DFT results

[HSE06+D3] WMoSe4 in P-6m2: magnetic moment = 0.00 μB/formula unit
[DFT (r2SCAN)] Se1 Zr7 in #225: magnetic moment = 0.00 μB/formula unit
[DFT (r2SCAN)] Y2TiN2 in Cm (remark: the magnetic order is undecided): magnetic moment = 0.22 μB per formula unit
[r2SCAN+rVV10] Rb2MoCl4 in I4/mmm: magnetic moment per formula unit = 0.00 μB